Computed values

Within PBEsol, Pb3SnS4 (C2/m) ((001) biaxial strain, ε_∥ = +1.5%, ε_⊥ = 0) (remark: doubtful: differences from other cells or methods may come from unequal k-meshes, smearings or other settings) is found to have a lowest zone-center optical phonon frequency (negative if imaginary) of -29.24 cm^-1. Within CHGNet 0.3.0 (machine-learned potential), ordered Hg0.25Mg0.75Te (Amm2) is found to have a lowest zone-center optical phonon frequency (negative if imaginary) of 18.73 cm^-1. CuBi3O6 (P2/m) was studied in HSE06, where its lowest zone-center optical phonon frequency (negative if imaginary) equals -45.67 cm^-1. CsAuZrF6 (C2) was studied in PET-MAD-S 1.6 (machine-learned potential), where its lowest zone-center optical phonon frequency (negative if imaginary) equals -159.0 cm^-1.